r2SCAN run on La12OCl34 in #6 finished: cell volume (47 atoms) = 1279 Å³
r2SCAN run on intermetallic LiTi2Ir4 in #123 finished: cell volume (Z = 1) = 103.9 Å³
r2SCAN run on RbC2O2 in #12 finished: cell volume (20 atoms) = 327.4 Å³, volume per atom = 16.37 Å³
HSE06 run on Cs3Rb2CuSb2 in R-3m finished: cell volume (hexagonal axes) = 1031 Å³, number of atoms in the cell = 24, volume per atom = 42.96 Å³
PBEsol run on L12 NbCo3 in Pm-3m finished: cell volume = 46.10 Å³, number of formula units Z = 1
r2SCAN run on Ca5CePd6 in Amm2 finished: cell volume (24 atoms) = 562.8 Å³
MACE-MPA-0 (machine-learned potential) run on PbSiGe2 in #115 finished: cell volume = 104.9 Å³, number of atoms in the cell = 4, volume per atom = 26.22 Å³
PBE run on beta-PtO2 in #58 finished: cell volume (Z = 2) = 66.44 Å³
PBE run on Rb3WN3 (rubidium tungsten nitride) in #12 finished: cell volume (Z = 4) = 657.7 Å³, volume per atom = 23.49 Å³
r2SCAN+rVV10 run on CuTaF8 (copper tantalum fluoride) in #11 finished: cell volume = 285.0 Å³, number of formula units Z = 2
r2SCAN run on wurtzite AlN in P63mc finished: cell volume = 41.65 Å³, number of formula units Z = 2
PET-OMat-S (machine-learned potential) run on Mg2ZrTaN4 (magnesium zirconium tantalum nitride) in #10 finished: cell volume (Z = 1) = 88.31 Å³
r2SCAN run on LuP3O9 in #155 finished: cell volume (hexagonal axes, 39 atoms) = 756.2 Å³
r2SCAN+U run on Cr4Ti2O9 in Cc finished: cell volume (60 atoms) = 605.4 Å³
PBE run on WMoGe2Si2 in #38 finished: cell volume = 174.2 Å³, number of formula units Z = 2
r2SCANh run on KBa31Ti7PN32 in P1 finished: cell volume (72 atoms) = 1509 Å³